First-principles data

[DFT (PBEsol)] GaB4N3P2 [R3m] (remark: doubtful: the gap is so narrow that the bands may be crossed or inverted): computed band gap = 0.05 eV
[r2SCAN+U] VO [Cm]: energy of formation = -2.09 eV/atom; vs measured: VO (face-centred cubic, Fm-3m): formation enthalpy = -431.8 kJ/mol (298 K)
[r2SCAN meta-GGA] Th2O3Br2 [R-3m]: net moment = 0.00 μB/atom
[DFT (PBEsol)] W₂TaC₃ [P6̄m2]: volume = 10.6 Å³/atom
[r2SCAN meta-GGA] delta′-NbN [P6₃/mmc], +1% (0001) biaxial strain: resistivity times mean free path, ρλ (in the basal plane) = 27.32 10⁻¹⁶ Ω m², resistivity times mean free path, ρλ (along c) = 18.89 10⁻¹⁶ Ω m², energy relative to the unstrained cell = 5.009 meV/atom, mean in-plane stress, positive in tension = 7.398 GPa
[r2SCAN with independent particles and HSE06's gap, where absorption reaches 1 per μm] CsB₃O₅ [P2₁2₁2₁], gap: HSE06, wavelength: 589, thickness: 500 (remark: 0.60 eV above the gap): photon energy at which absorption reaches 1 per μm = 7.82 eV
[r2SCAN, of the electrons alone, at long wavelengths] Y₂GeO₅ [C2/c]: refractive index = 1.860, birefringence = 0.023; vs measured: Y2GeO5 (phase not stated): refractive index = 1.848
[r2SCAN+rVV10] TlDySe₂ [R3̄m] (remark: 4f moments left out): net moment = 0.00 μB/atom